First-principles data

| Crystal | Space group | Method | Result |
|---|---|---|---|
| monoclinic C6H8N4O6S2 | C2/c | r2SCAN+rVV10 | minimum H–N interatomic distance 1.03 Å; minimum C–H interatomic distance 1.08 Å; nearest-neighbour C–C distance 1.40 Å; minimum O–S interatomic distance 1.45 Å |
| tetragonal Ti2TaZn3 | P4/mmm | r²SCAN | minimum Ti–Zn interatomic distance 2.77 Å; minimum Ta–Zn interatomic distance 2.81 Å |
| tetragonal HfTiCo2Ir2Ga2 | P-4m2 | r²SCAN | minimum Co–Ga interatomic distance 2.60 Å; minimum Ti–Co interatomic distance 2.60 Å; minimum Ir–Ga interatomic distance 2.61 Å; minimum Ti–Ir interatomic distance 2.61 Å; minimum Hf–Ir interatomic distance 2.68 Å |
| monoclinic HfTi2Ni2Pd2As4 | Pm | r²SCAN | minimum Ni–As interatomic distance 2.31 Å; minimum Pd–As interatomic distance 2.43 Å; minimum Ti–As interatomic distance 2.49 Å; minimum Hf–As interatomic distance 2.68 Å |
| monoclinic RaTeSe2 | Pm | r2SCAN+rVV10 | minimum Te–Se interatomic distance 2.62 Å; minimum Ra–Se interatomic distance 3.48 Å |
| orthorhombic KLi(NH2)2 | Pnma | r2SCAN+rVV10 | minimum N–H interatomic distance 1.02 Å; minimum Li–N interatomic distance 2.05 Å; minimum K–N interatomic distance 2.78 Å |
| monoclinic AgZn(SO4)2 | C2/m | r²SCAN | minimum S–O interatomic distance 1.46 Å; minimum Zn–O interatomic distance 2.01 Å; minimum Ag–O interatomic distance 2.12 Å |
| Y2Pt2Ag | P4/mbm | r²SCAN | minimum Y–Pt interatomic distance 2.84 Å; minimum Pt–Ag interatomic distance 2.99 Å |
| monoclinic AgNb2Te4 | Pm | r2SCAN+rVV10 | minimum Ag–Te interatomic distance 2.70 Å; minimum Nb–Te interatomic distance 2.76 Å |
| orthorhombic CrCo2Pd6 | Fmmm | r²SCAN | minimum Co–Pd interatomic distance 2.60 Å; minimum Cr–Pd interatomic distance 2.64 Å |
| monoclinic Ag2TeS | C2 | r²SCAN | minimum Ag–S interatomic distance 2.46 Å; minimum Ag–Te interatomic distance 2.72 Å |
| cubic Cs2KGdI6 | Fm-3m | r2SCAN+rVV10 | minimum Gd–I interatomic distance 3.02 Å; minimum K–I interatomic distance 3.26 Å; minimum Cs–I interatomic distance 4.44 Å |
| PbAsO2Cl | P212121 | r²SCAN | minimum As–O interatomic distance 1.73 Å; minimum Pb–O interatomic distance 2.36 Å; minimum Pb–Cl interatomic distance 2.82 Å |
| AcScWO6 | P-31c | r²SCAN | minimum W–O interatomic distance 1.92 Å; minimum Sc–O interatomic distance 2.09 Å; minimum Ac–O interatomic distance 2.54 Å |
| NaTl2CuF8 | P-1 | r2SCAN+U | minimum Cu–F interatomic distance 1.87 Å; minimum Na–F interatomic distance 2.20 Å; minimum Tl–F interatomic distance 2.26 Å |
| trigonal Mn2Co3Ga | P-3m1 | r²SCAN | minimum Mn–Co interatomic distance 2.45 Å; minimum Co–Ga interatomic distance 2.47 Å |
| YCoNiB2 | I-4m2 | r²SCAN | minimum Co–B interatomic distance 2.01 Å; minimum Ni–B interatomic distance 2.01 Å; minimum Y–B interatomic distance 2.83 Å |
| orthorhombic Cr2FeNi | Pmmm | r²SCAN | nearest-neighbour Cr–Cr distance 2.52 Å; minimum Fe–Ni interatomic distance 2.52 Å |
| La2Pt4BiSb3 | P-4m2 | r²SCAN | minimum Pt–Sb interatomic distance 2.58 Å; minimum Pt–Bi interatomic distance 2.74 Å; minimum La–Pt interatomic distance 3.39 Å |
| double antiperovskite Na6OSI2 | - | r²SCAN | minimum Na–O interatomic distance 2.29 Å; minimum Na–S interatomic distance 2.67 Å; minimum Na–I interatomic distance 3.51 Å |
| tetragonal MnCuAu5 | P4/mmm | r²SCAN | minimum Cu–Au interatomic distance 2.58 Å; nearest-neighbour Au–Au distance 2.86 Å; minimum Mn–Au interatomic distance 2.86 Å |
| orthorhombic Ca4Bi6O13 | Amm2 | r²SCAN | minimum Bi–O interatomic distance 2.05 Å; minimum Ca–O interatomic distance 2.37 Å |
| rhombohedral CsCu2PtCl8 | R-3 | r2SCAN+U+rVV10 | minimum Cu–Cl interatomic distance 2.19 Å; minimum Pt–Cl interatomic distance 2.34 Å; minimum Cs–Cl interatomic distance 3.59 Å |
| monoclinic Si | C2/m | r²SCAN | nearest-neighbour Si–Si distance 2.34 Å |
| ZrMnP | Pnma | r²SCAN | minimum Mn–P interatomic distance 2.40 Å; minimum Zr–P interatomic distance 2.67 Å |
| trigonal MgInMoF6 | P-31c | r2SCAN+U | minimum Mg–F interatomic distance 2.00 Å; minimum Mo–F interatomic distance 2.07 Å; minimum In–F interatomic distance 2.75 Å |
| orthorhombic K2LiPS4 | Fddd | r2SCAN+rVV10 | minimum P–S interatomic distance 2.05 Å; minimum Li–S interatomic distance 2.35 Å; minimum K–S interatomic distance 3.25 Å |
| HfTiMoPd | P4mm | r²SCAN | minimum Ti–Mo interatomic distance 2.70 Å; minimum Hf–Mo interatomic distance 2.83 Å; minimum Ti–Pd interatomic distance 2.83 Å |
| monoclinic MgNiIn | P2_1/m | r²SCAN | minimum Ni–In interatomic distance 2.53 Å; minimum Mg–Ni interatomic distance 2.62 Å |
| trigonal Sc3Ni2Ir | P-3m1 | r²SCAN | minimum Sc–Ni interatomic distance 2.72 Å; minimum Sc–Ir interatomic distance 2.75 Å |
| SrMg2In4 | I4/mmm | r²SCAN | nearest-neighbour Mg–Mg distance 2.91 Å; nearest-neighbour In–In distance 3.09 Å; minimum Sr–In interatomic distance 3.41 Å |
| triclinic NiPt12O16 | P-1 | r2SCAN+U | minimum Pt–O interatomic distance 1.97 Å; minimum Ni–O interatomic distance 2.13 Å |